{"formula": "Li2AuGa", "sg": "F-43m", "xc": "PBEsol", "cell volume [Å³]": 231.3, "number of atoms in the cell": 16, "volume per atom [Å³]": 14.46}
{"formula": "Ta2Nb3N5", "sg": "C2/m", "xc": "r²SCAN", "cell volume [Å³]": 215.2, "number of formula units Z": 2, "volume per atom [Å³]": 10.76}
{"formula": "InLaGa", "sg": "P-62m", "xc": "r²SCAN", "cell volume [Å³]": 232.4, "number of atoms in the cell": 9, "volume per atom [Å³]": 25.83}
{"formula": "Ag3V4O12", "sg": "C2/m", "xc": "r²SCAN", "cell volume [Å³]": 489.4, "number of atoms in the cell": 38}
{"formula": "ordered In0.5Al0.5N", "sg": "P3m1", "xc": "PET-OMAD-S (machine-learned potential)", "cell volume [Å³]": 51.68, "number of atoms in the cell": 4}
{"formula": "BaTl2", "sg": "P6_3/mmc", "xc": "PET-OMAD-S (machine-learned potential)", "cell volume (6 atoms) [Å³]": 199.8}
{"formula": "InGa2N3", "sg": "P63mc", "xc": "LDA", "cell volume [Å³]": 150.3, "number of atoms in the cell": 12, "volume per atom [Å³]": 12.53}
{"formula": "Cd3SeTe2", "sg": "P-6m2", "xc": "r²SCAN", "cell volume (6 atoms) [Å³]": 161.2}
{"formula": "Pb4CdS2Se3", "sg": "R-3m", "xc": "HSE06", "cell volume (hexagonal axes) [Å³]": 806.5, "number of atoms in the cell": 30, "volume per atom [Å³]": 26.88}
{"formula": "KInHf2O6", "sg": "P4/mmm", "xc": "r²SCAN", "cell volume [Å³]": 133.8, "number of formula units Z": 1}
{"formula": "BiScO3", "sg": "R3c", "xc": "PET-MAD-S 1.6 (machine-learned potential)", "cell volume (hexagonal axes, 30 atoms) [Å³]": 410.0}
{"formula": "Ga2AlP3", "sg": "P3m1", "xc": "GFN1-xTB (tight binding)", "cell volume (12 atoms) [Å³]": 265.6}
{"formula": "BaThSiO5", "sg": "P21/c", "xc": "r²SCAN", "cell volume (Z = 4) [Å³]": 497.6}
{"formula": "K8Li3Cr4O16", "sg": "P1", "xc": "r²SCAN+U", "cell volume [Å³]": 490.7, "number of formula units Z": 1, "volume per atom [Å³]": 15.83}
{"formula": "CdHgZn2Se3Te", "sg": "P1", "xc": "HSE06", "cell volume [Å³]": 219.2, "number of formula units Z": 1}
{"formula": "Co(OH)2", "sg": "C2/m", "xc": "r²SCAN", "cell volume [Å³]": 79.90, "number of atoms in the cell": 10}
{"formula": "PtSbTe", "sg": "P213", "xc": "PBEsol", "cell volume [Å³]": 280.1, "number of formula units Z": 4}
{"formula": "TaVGe2Si2", "sg": "Cm", "xc": "PET-OMAD-S (machine-learned potential)", "cell volume (Z = 2) [Å³]": 171.8}
{"formula": "V5Ni", "sg": "Cmmm", "xc": "LDA", "cell volume (Z = 2) [Å³]": 146.1, "volume per atom [Å³]": 12.17}
{"formula": "Sr2Zn3", "sg": "Cmcm", "xc": "r²SCAN", "cell volume [Å³]": 552.8, "number of formula units Z": 4}
{"formula": "TlPbF3", "sg": "Pm-3m", "xc": "r²SCAN+rVV10", "cell volume (5 atoms) [Å³]": 106.9}
{"formula": "ZrNiAgSi2", "sg": "I-4m2", "xc": "r²SCAN", "cell volume [Å³]": 151.9, "number of formula units Z": 2, "volume per atom [Å³]": 15.19}
{"formula": "Ca2Mo3O8", "sg": "R-3m", "xc": "HSE06", "cell volume (hexagonal axes) [Å³]": 958.6, "number of formula units Z": 6, "volume per atom [Å³]": 12.29}
{"formula": "ordered Sc0.5Ga0.5N", "sg": "P3m1", "xc": "PBEsol", "cell volume (4 atoms) [Å³]": 51.15}
{"formula": "TiCo6Ge6", "sg": "P6/mmm", "xc": "PET-OMat-S (machine-learned potential)", "cell volume [Å³]": 168.7, "number of formula units Z": 1, "volume per atom [Å³]": 12.97}
{"formula": "SiSeS", "sg": "P2_1", "xc": "SCAN+rVV10", "cell volume (12 atoms) [Å³]": 298.8, "volume per atom [Å³]": 24.90}
{"formula": "CsZr3F13", "sg": "P-3m1", "xc": "r²SCAN", "cell volume (Z = 2) [Å³]": 529.4}
{"formula": "Ca3HfTe2Br6", "sg": "R-3m", "xc": "r²SCAN+rVV10", "cell volume (hexagonal axes) [Å³]": 1152, "number of atoms in the cell": 36}
{"formula": "Nb3Te", "sg": "Pm-3n", "xc": "HSE12s+SOC", "cell volume [Å³]": 143.2, "number of formula units Z": 2}
{"formula": "A15 Mo3Si", "sg": "Pm-3n", "xc": "MACE-MPA-0 (machine-learned potential)", "cell volume (8 atoms) [Å³]": 119.5}
{"formula": "Ag7Sn", "sg": "Fm-3m", "xc": "LDA", "cell volume (32 atoms) [Å³]": 543.2, "volume per atom [Å³]": 16.98}
{"formula": "BaLiSi", "sg": "P6_3/mmc", "xc": "BLYP", "cell volume (6 atoms) [Å³]": 183.9}